Computed values

We ran r²SCAN+U on Bi2NiO6 (P-31m) and found that its net magnetic moment μ is 0.00 Bohr magnetons per atom.

We ran r²SCAN+rVV10 on La4Y3ScSe8 (R-3m) and found that its average Bader charge of La is 1.44 e, its average Bader charge of Y is 1.75 e, its average Bader charge of Sc is 1.62 e and its average Bader charge of Se is -1.58 e.

When electrons as charge carriers in calcium hydride iodide (#129) is calculated with r²SCAN+SOC, the absolute Seebeck coefficient S(T = 300 K) at doping level N = 1e+18 cm⁻³ is -472 μV/K, the absolute Seebeck coefficient S(T = 300 K) at doping level N = 1e+19 cm⁻³ is -277 μV/K, the absolute Seebeck coefficient S(T = 300 K) at doping level N = 1e+20 cm⁻³ is -110 μV/K and the absolute Seebeck coefficient S(T = 300 K) at doping level N = 1e+21 cm⁻³ is -41 μV/K.

When electrons as charge carriers in ordered AgInTe₀.₅Se₁.₅ (#5) is calculated with HSE06+SOC, the absolute Seebeck coefficient S(T = 300 K) at doping level N = 1e+18 cm⁻³ is -197 μV/K and the absolute Seebeck coefficient S(T = 300 K) at doping level N = 1e+19 cm⁻³ is -66 μV/K.

We ran r2SCAN on KTP-type KSnO(PO₄) and found that its electron occupation of the 3p subshell per potassium atom is 6.0, its mean energy of the filled potassium 3p states measured from the valence band edge is -11.19 eV, its electron occupation of the 5s subshell per tin atom is 0.7, its mean energy of the filled tin 5s states measured from the valence band edge is -7.09 eV, its electron occupation of the 5p subshell per tin atom is 0.9 and its mean energy of the filled tin 5p states measured from the valence band edge is -4.59 eV.

When TmCuB₅O₁₀ (#72) (temp. 600 K) is calculated with r2SCAN, the frequency at which the normalised accumulated lattice thermal conductivity for 100 nm crystallites reaches 50% is 121 cm⁻¹ and the frequency at which the normalised accumulated lattice thermal conductivity for 100 nm crystallites reaches 90% is 734 cm⁻¹.

We ran N12 on Pb7S3SeTe3 (Cm) and found that its calculated widest DOS gap near the Fermi level EF is 0.461 eV and its calculated HOMO-LUMO gap is 0.461 eV.

When Y2ScMg6 (P6/mmm) is calculated with r2SCAN, the site-resolved magnetic moment (Sc) is 0.09 μB.